According to HSE06 hybrid DFT, Cs2LiCr(CN)6 (dicesium lithium chromicyanide) (P21/c) has a calculated least direct gap of 4.78 eV.

According to HSE06 hybrid DFT, CaZrCl6 (C2/m) has a calculated least direct gap of 4.68 eV and a calculated band gap with spin-orbit coupling of 4.58 eV.

According to HSE06 hybrid DFT, Bi3CmO6 (R3) has a calculated least direct gap of 3.49 eV and a calculated band gap with spin-orbit coupling of 2.71 eV.

According to HSE06+D3, Cu2BeSiTe4 (Pmn21) has a calculated least direct gap of 1.27 eV, a calculated band gap with spin-orbit coupling of 0.79 eV, a density of 5.86 g/cm³ and an energy above competing phases of 8 meV/atom.